First-principles data

1. Na15SnGe8P (Cmcm): DFT-r2SCAN electric field gradient (EFG) Vzz at tin nuclei 7.50 ×10²¹ V/m², asymmetry parameter of the electric field gradient at Sn 0.71, electric field gradient (EFG) Vzz at phosphorus nuclei 1.74 ×10²¹ V/m², asymmetry parameter of the electric field gradient at P 0.33
2. Fr2RbBiF6 (Fm-3m): HSE12 bulk modulus K 27 GPa